Calculated properties

Calculations on a (010)-oriented orthorhombic RuB$_{2}$ surface (top layer a half-occupied layer of Ru, then B) with r²SCAN yield a vacuum work function of 3.87 eV.
Calculations on a (0001)-oriented Li$_{2}$Zr$_{3}$N$_{4}$ surface (space group R$\bar{3}$m) with r²SCAN yield a vacuum work function of 2.44 eV.
Calculations on the (001) surface of Mo5GaC2 (space group Immm) with r²SCAN yield a vacuum work function of 4.47 eV.
Calculations on a (10$\bar{1}$0)-oriented WRh$_{3}$ surface (space group P6$_{3}$/mmc) with r²SCAN yield a vacuum work function of 4.85 eV.
Calculations on a (101)-oriented FePd$_{3}$Pt$_{4}$ surface (space group I4/mmm) (top layer a half-occupied layer of Pd, then Pt, Pd and Pt) with r²SCAN yield a vacuum work function of 5.07 eV.
Calculations on the (100) surface of Nd2Ta3Si4 (space group P21/c) with r²SCAN yield a vacuum work function of 3.90 eV.
Calculations on the (001) surface of orthorhombic YFeO3 (space group Pnma) (5.1 Å film) with PBEsol yield a vacuum work function of 4.44 eV.
With rev-vdW-DF2, we obtain for a slab model of the (010) surface of La$_{3}$Bi$_{7}$ (approximately 13 Å thick, with Sb on the outermost Bi sites) a vacuum work function of 3.64 eV.
With MGGAC, we obtain for the (0001) surface of Sc4Pd2Ag (space group R-3m) (7.4 Å film) a vacuum work function of 2.81 eV.
Calculations on a (11$\bar{2}$)-oriented Ni$_{7}$Pd$_{3}$ surface (space group C2/m) with r²SCAN yield a vacuum work function of 4.73 eV.
Calculations on a (0001)-oriented SrRu$_{2}$O$_{8}$ surface (space group R$\bar{3}$) (top layer O, then 3 O) with r²SCAN yield a vacuum work function of 5.75 eV.
Calculations on a (121)-oriented FeNi$_{4}$ surface (space group I4/m) with r²SCAN yield a vacuum work function of 4.97 eV. As measured, FeNi4 (Fm-3m) has a work function of 5 eV.
Calculations on a (0001)-oriented Sc$_{4}$SeS$_{2}$ surface (space group R$\bar{3}$m) (top layer a half-occupied layer of Se, then Sc) with r²SCAN yield a vacuum work function of 4.75 eV.
With r²SCAN, we obtain for a (11$\bar{2}$)-oriented YMgAu$_{4}$ surface (space group C2/m) (top layer YMgAu$_{4}$, then YMgAu$_{4}$) a vacuum work function of 3.92 eV.
With BEEF-vdW, we obtain for a (001)-oriented Au$_{3}$Cu$_{2}$ surface (space group C2/m) (film thickness 13.4 Å) a vacuum work function of 5.04 eV.
Calculations on a (100)-oriented Ca$_{2}$Ag surface (space group I4/mmm) (film thickness 3.7 Å) with HISS yield a vacuum work function of 3.29 eV.
Calculations on a (10$\bar{1}$1)-oriented C40 VSi$_{2}$ surface (top layer 2 Si, then Si) with r²SCAN yield a vacuum work function of 5.10 eV. When VSi2 (P6222) is measured, the work function is 3.2 eV (298 K).
Calculations on the (10-11) surface of MnFe6Ga (space group P-6m2) (ending in half a plane of Fe over MnFe) with r²SCAN yield a vacuum work function of 4.20 eV.
Calculations on a (103)-oriented SrFeCoGe$_{2}$ surface (space group I$\bar{4}$m2) (top layer Fe, then Ge) with r²SCAN yield a vacuum work function of 3.56 eV.
Calculations on a (001)-oriented La$_{2}$MnPt$_{3}$Si$_{4}$ surface (space group P$\bar{4}$m2) (top layer a half-occupied layer of La, then Si) with r²SCAN yield a vacuum work function of 2.06 eV.
Calculations on a (110) film of CuAl5 (about 9 Å thick ({111} on the underlying cubic axes), with Ga for the outermost Al) with LDA yield a vacuum work function of 4.27 eV.
Calculations on a (110)-oriented Co$_{3}$Al$_{2}$Si surface (space group P4/mmm) (film thickness 3.9 Å) with HISS (remark: doubtful: the result may owe much to the strain of another method's geometry) yield a vacuum work function of 4.42 eV.
With r²SCAN, we obtain for a (111)-oriented Yb$_{2}$ZnSe$_{4}$ surface (space group Fd$\bar{3}$m) a vacuum work function of 4.71 eV.
Calculations on the (010) surface of Pd5Se (space group C2/m) (8.7 Å film) with PBEsol yield a vacuum work function of 5.05 eV.
With r²SCAN, we obtain for a (103)-oriented Ba$_{3}$Sc$_{2}$O$_{7}$ surface (space group I4/mmm) (top layer O, then ScO) a vacuum work function of 5.33 eV.
With r2SCAN+rVV10, we obtain for the (210) surface of TaTe4 (space group P4/mcc) (ending in Te over Te, half a plane of Te and Te) a vacuum work function of 4.21 eV.
With r2SCAN+rVV10, we obtain for the (0001) surface of KSc12S16 (space group R-3m) a vacuum work function of 3.13 eV.
With r²SCAN, we obtain for the (10-14) surface of Hf2Nb2C3 (space group R-3m) a vacuum work function of 3.31 eV.
With r2SCAN+rVV10, we obtain for a (10$\bar{1}$0)-oriented Lu$_{2}$Se surface (space group P6$_{3}$/mmc) a vacuum work function of 4.01 eV.
Calculations on a (101)-oriented YCoSb$_{2}$ surface (space group P4/nmm) (film thickness 7.8 Å) with LDA yield a vacuum work function of 4.54 eV.
With r²SCAN, we obtain for a (001)-oriented CaNd$_{2}$Os$_{3}$Si$_{9}$ surface (space group Cmmm) a vacuum work function of 2.58 eV.
Calculations on the (110) surface of Rb2SbBr6 (space group Fm-3m) (ending in half a plane of Br over Rb2SbBr2) with r2SCAN+rVV10 yield a vacuum work function of 5.70 eV.